First-principles data

Q: What does r²SCAN+rVV10 give for orthorhombic C₄H₄AgF₄N₂NbO (#64)?
A: The m*_DOS (electrons) is 2.3 m_e, the effective density of states in the conduction band at 300 K is 8.8e+19 cm⁻³, the energy of the next conduction band above the lowest one is 0.00 eV, the hole effective mass is 2.0 m_e, the density-of-states mass m_d* for holes is 2.0 m_e and the effective density of states at the valence band edge at 300 K is 7.3e+19 cm⁻³.